{"compound": "BiSr2As2", "space_group": "No. 127", "method": "r2SCAN+rVV10", "daylight through a 10 nm film [%]": 36, "width of hyperbolic range [eV]": 0.19, "mean interband ε2 from 800 to 2500 nm": 26}
{"compound": "BiCa2Sb2", "space_group": "No. 127", "method": "r2SCAN+rVV10", "daylight through a 10 nm film [%]": 29, "width of hyperbolic range [eV]": 0.00, "mean interband ε2 from 800 to 2500 nm": 31}